{"compound": "spinel cadmium aluminate", "method": "a model fitted to full electron-phonon transport (PBEsol, on bands fitted to HSE06's)", "n-type PF_max (averaged over directions, model fitted to full electron-phonon matrix elements) [μW/(cm K²)]": 6.3}